orthorhombic W2In2PSi (Amm2, No. 38) by DFT-LDA => unit-cell volume 217.2 Å³, number of formula units Z 2
ilmenite-type LiAsO3 (R-3, No. 148) by DFT-LDA => unit-cell volume (hexagonal axes, 30 atoms) 279.9 Å³
monoclinic LiScZrCoCu2Al3 (Pm, No. 6) by PET-OMat-S (machine-learned potential) => unit-cell volume 143.4 Å³, number of formula units Z 1, volume per atom 15.94 Å³
tetragonal gold tantalum telluride (Au2TaTe4) (I-42m, No. 121) by r2SCAN+rVV10 => unit-cell volume (14 atoms) 434.0 Å³
CuAl2-type FeGe2 by rev-vdW-DF2 => unit-cell volume 169.8 Å³, number of atoms in the cell 12
trigonal Ni-Ru-Al compound Ni2RuAl3 (P-3m1, No. 164) by r2SCAN meta-GGA => unit-cell volume 73.56 Å³, number of atoms in the cell 6
magnesiochromite (MgCr2O4) by DFT (PBEsol) (remark: not the ground state) => unit-cell volume 577.9 Å³, number of formula units Z 8
C3H7MnNO7 (P212121) by r2SCAN+U+rVV10 => unit-cell volume 784.3 Å³, number of atoms in the cell 76, volume per atom 10.32 Å³
LaTaN2O (P3221) by r2SCAN meta-GGA => unit-cell volume (15 atoms) 199.7 Å³
CsCl-type PdMg (Pm-3m, No. 221) by PET-OMAD-S (machine-learned potential) => unit-cell volume (Z = 1) 31.07 Å³
antiferrodistortive SrTiO3 by MACE-MPA-0 (machine-learned potential) => unit-cell volume (20 atoms) 245.0 Å³, volume per atom 12.25 Å³
BaAgZnAs2 (I-4m2) by SevenNet-l3i5 (machine-learned potential) => unit-cell volume (Z = 2) 239.9 Å³
hexagonal Zr-Ni-Ga compound ZrNi3Ga2 (P63/mmc, No. 194) by r2SCAN meta-GGA => unit-cell volume (Z = 2) 162.7 Å³, volume per atom 13.56 Å³
orthorhombic magnesium cadmium mercury sulfide (MgCd2HgS4) (Amm2, No. 38) by DFT (PBE) => unit-cell volume 408.2 Å³, number of formula units Z 2, volume per atom 25.51 Å³
monoclinic MgHg3S2SeTe (Cm, No. 8) by HISS => unit-cell volume 444.2 Å³, number of atoms in the cell 16
tetragonal barium titanium oxide (Ba2Ti2O5) (P4/mmm, No. 123) by MACE-MPA-0 (machine-learned potential) => unit-cell volume 134.9 Å³, number of atoms in the cell 9